At the r²SCAN level, ZnHfN2 [I-42d] shows a cohesive energy with spin-orbit coupling of 5.36 eV/atom. At the r²SCAN level, LaWO4Cl [Pnma] shows a cohesive energy with spin-orbit coupling of 6.32 eV/atom.